DFT results

[r²SCAN] Ca₄Ag₁₆BiSb₃ (#215): unit-cell volume = 506.9 Å³, number of formula units Z = 1, volume per atom = 21.12 Å³
[PET-OMat-S (machine-learned potential)] LaIr₃Rh₂ (#191): unit-cell volume = 107.2 Å³, number of formula units Z = 1
[r2SCAN+rVV10] PbZnS2 (P3m1): unit-cell volume = 102.8 Å³, number of atoms in the cell = 4, volume per atom = 25.70 Å³
[MS0] Zr₂CO (#166): unit-cell volume (hexagonal axes, Z = 3) = 151.8 Å³, volume per atom = 12.65 Å³
[SevenNet-l3i5 (machine-learned potential)] NiAu₂In₃ (#156): unit-cell volume (Z = 1) = 129.4 Å³
[PET-MAD-S 1.6+D3(BJ) (machine-learned potential)] AgBiF₄ (#166): unit-cell volume (hexagonal axes) = 276.2 Å³, number of formula units Z = 3, volume per atom = 15.34 Å³
[r²SCAN] CuPd5Te8 (F-43m): unit-cell volume = 1412 Å³, number of atoms in the cell = 56, volume per atom = 25.22 Å³
[r²SCAN] V₄CoPt₅ (#47): unit-cell volume = 140.6 Å³, number of atoms in the cell = 10